Simulation summary

| formula | space group | theory | remark | bulk over shear modulus | longitudinal sound speed [km/s] | transverse sound speed [km/s] | mean sound speed [km/s] | Debye temperature [K] | minimum lattice thermal conductivity [W/(m K)] |
|---|---|---|---|---|---|---|---|---|---|
| CoRu3Ga4 | P4/mmm, tetragonal | r2SCAN | metallic, and in good metals electrons carry most of the heat | 2.11 | 5.77 | 3.11 | 3.47 | 438 | 1.2 |
| LaYBiTe | R3m, rhombohedral | r2SCAN+rVV10 | metallic, and in good metals electrons carry most of the heat | 1.83 | 3.79 | 2.13 | 2.37 | 221 | 0.44 |
| Y4Al2S | C2/m, monoclinic | r2SCAN | metallic, and in good metals electrons carry most of the heat | 1.87 | 5.26 | 2.94 | 3.27 | 331 | 0.71 |
| K2B12F12 | C2/c | r2SCAN | - | 1.86 | 3.57 | 2.00 | 2.22 | 283 | 0.77 |
| Mg2Pd4Cu2B | I4/mmm | r2SCAN | metallic, and in good metals electrons carry most of the heat | 3.41 | 4.92 | 2.26 | 2.55 | 316 | 0.91 |
| KAu4In6 | P-6m2 | r2SCAN | metallic, and in good metals electrons carry most of the heat | 3.02 | 3.09 | 1.48 | 1.67 | 174 | 0.41 |
| VMoB3 | Cmcm, orthorhombic | r2SCAN | metallic, and in good metals electrons carry most of the heat | 1.35 | 9.51 | 5.80 | 6.41 | 924 | 2.8 |
| C7H5ClN2O2 | P-1, triclinic | r2SCAN+rVV10 | - | 2.14 | 3.41 | 1.83 | 2.04 | 273 | 0.79 |
| SrTeO3 | P21/c, monoclinic | r2SCAN | - | 1.69 | 4.10 | 2.35 | 2.61 | 302 | 0.74 |
| MgCr2O2(PO4)2 | P-1, triclinic | r2SCAN+U | - | 1.41 | 8.09 | 4.88 | 5.40 | 727 | 2.0 |
| Er2O2(CN2) | P-3m1 | r2SCAN | - | 4.79 | 4.99 | 2.02 | 2.28 | 286 | 0.89 |
| Mn3Se4 | P-1, triclinic | r2SCAN | metallic, and in good metals electrons carry most of the heat | 1.86 | 3.79 | 2.12 | 2.36 | 254 | 0.58 |